Computed values

SCAN run on nickel (Ni) finished: unit cell volume = 41.82 Å³, number of atoms in the cell = 4, volume per atom = 10.46 Å³
DFT (PBE) run on AgAsS2 in P21/c finished: unit cell volume = 368.0 Å³, number of formula units Z = 4
r2SCAN meta-GGA run on Ag4Au4Al in Cm, #8 finished: unit cell volume = 307.8 Å³, number of formula units Z = 2
r2SCAN meta-GGA run on Hf3NiCu2Zn3 in P-62m, #189 finished: unit cell volume = 139.0 Å³, number of formula units Z = 1
DFT-LDA run on B1 lead monotelluride finished: unit cell volume (Z = 4) = 258.8 Å³
r2SCAN meta-GGA run on Sr2Au2GaSi in P-6m2, #187 finished: unit cell volume (Z = 1) = 151.9 Å³, volume per atom = 25.31 Å³
DFT (PBEsol) run on In2GaAlN4 in Ama2, #40 (remark: doubtful: it relaxed to a cell whose proportions differ from the given one's by over 8%) finished: unit cell volume = 417.9 Å³, number of formula units Z = 4
vdW-DF2 run on L21 Ni2HfAl finished: unit cell volume (16 atoms) = 238.6 Å³
HSEsol run on Ag2BeSnTe4 in I-42m finished: unit cell volume = 467.5 Å³, number of atoms in the cell = 16
MS2 run on YbHOSe in P21/m finished: unit cell volume (Z = 2) = 124.9 Å³
Stillinger-Weber (force field) run on ordered HgSe0.8Te0.2 in R3m, #160 finished: unit cell volume (hexagonal axes, 30 atoms) = 875.7 Å³
HSE12 run on CdSbS2Cl in C2/m, #12 finished: unit cell volume (20 atoms) = 491.9 Å³
rVV10 run on VTe2 in R3m finished: unit cell volume (hexagonal axes, 9 atoms) = 238.4 Å³, volume per atom = 26.49 Å³
r2SCAN meta-GGA run on CsRb2K3F6 in C2/m, #12 finished: unit cell volume (24 atoms) = 511.4 Å³, volume per atom = 21.31 Å³
r2SCAN meta-GGA run on Mn2Pd5Ga in Pbam, #55 finished: unit cell volume (16 atoms) = 235.4 Å³
r²SCAN+U run on LiAg2BiNiO5 in C2/m, #12 finished: unit cell volume = 534.0 Å³, number of formula units Z = 4
r2SCAN meta-GGA run on Na2Li2PtO4 in C2/m, #12 finished: unit cell volume (18 atoms) = 201.4 Å³
r2SCAN meta-GGA run on HfNb15V15WO80 in Pm, #6 finished: unit cell volume (Z = 1) = 1856 Å³, volume per atom = 16.57 Å³
r2SCAN meta-GGA run on Mg4V3O10(AsO4) in Cm, #8 finished: unit cell volume = 528.0 Å³, number of atoms in the cell = 44, volume per atom = 12.00 Å³
r2SCAN meta-GGA run on MgCuP in Pnma, #62 finished: unit cell volume = 175.5 Å³, number of formula units Z = 4
r2SCAN meta-GGA run on Ba3In2Ge3 in Cmcm, #63 finished: unit cell volume (Z = 4) = 993.0 Å³
r2SCAN meta-GGA run on Y2PbC in P6_3/mmc, #194 finished: unit cell volume (Z = 2) = 183.8 Å³
DFT-LDA run on D022 vanadium trialuminide in I4/mmm, #139 finished: unit cell volume (8 atoms) = 112.0 Å³, volume per atom = 14.00 Å³
SevenNet-0 (machine-learned potential) run on LaCu in Cmcm (remark: doubtful: it relaxed to a cell whose proportions differ from the given one's by over 8%) finished: unit cell volume (8 atoms) = 199.8 Å³
PET-OMAD-S (machine-learned potential) run on NbMo2Ir in Ama2, #40 finished: unit cell volume = 249.5 Å³, number of formula units Z = 4, volume per atom = 15.59 Å³
HSE06 hybrid DFT run on TiCu5 in F-43m, #216 finished: unit cell volume (Z = 4) = 308.6 Å³
r²SCANh run on trifluorosulfonium tetrafluoroborate ((SF3)(BF4)) in I-42m, #121 finished: unit cell volume (72 atoms) = 1472 Å³, volume per atom = 20.44 Å³
HSEsol run on Y6AlCr2N3 in C2/m, #12 (remark: not the ground state) finished: unit cell volume = 475.3 Å³, number of formula units Z = 2
r2SCAN meta-GGA run on Co4AuSn5 in P4/mmm, #123 finished: unit cell volume (10 atoms) = 168.5 Å³
DFT (PBEsol) run on GaAl3SbAs3 in Amm2, #38 finished: unit cell volume = 391.0 Å³, number of formula units Z = 2, volume per atom = 24.43 Å³
r²SCAN-L run on Ta2Ru in P-3m1, #164 finished: unit cell volume = 99.16 Å³, number of formula units Z = 2
r2SCAN meta-GGA run on cupric arsenate (Cu3(AsO4)2) in P-1, #2 finished: unit cell volume (13 atoms) = 154.3 Å³, volume per atom = 11.87 Å³